r²SCAN+U gives LiNbO3-type manganese titanate a unit cell volume (hexagonal axes) of 323.1 Å³ and a number of formula units Z of 6.

GGA-PBEsol gives ordered Mg₀.₆Zn₀.₄S (Immm) a volume of the unit cell (20 atoms) of 335.3 Å³.

r²SCAN+rVV10 gives Rb2HfS4 (Pbca) a unit cell volume of 1530 Å³ and a number of atoms in the cell of 56.

GGA-PBEsol predicts that Cs2SrPb2Se4 (C2/m) has a conventional cell volume (18 atoms) of 635.8 Å³.